First-principles data

Sn3GeSe8 (space group P-3m1) by PBE+D3(BJ) => volume of the unit cell (12 atoms) 296.3 Å³
Ru2WTi (space group P4/mmm) by GGA-PBEsol => volume of the unit cell 57.29 Å³, number of atoms in the cell 4
Cs3PS4 (space group Pnma) by r²SCAN => volume of the unit cell (Z = 4) 1092 Å³
C2GeSi5 (space group Cm) by PET-OMat-S (machine-learned potential) => volume of the unit cell 247.9 Å³, number of formula units Z 2, volume per atom 15.49 Å³
La2SbSe (space group R-3m) by SevenNet-0 (machine-learned potential) => volume of the unit cell (hexagonal axes) 381.8 Å³, number of atoms in the cell 12
Pb2SeTe (space group Cm) by GGA-PBEsol => volume of the unit cell (24 atoms) 738.2 Å³
ZnCdO2 (space group R-3m) by SevenNet-l3i5 (machine-learned potential) => volume of the unit cell (hexagonal axes) 142.7 Å³, number of formula units Z 3, volume per atom 11.89 Å³
TiAlLaBaO6 (space group P4mm) by r²SCAN => volume of the unit cell 118.8 Å³, number of atoms in the cell 10, volume per atom 11.88 Å³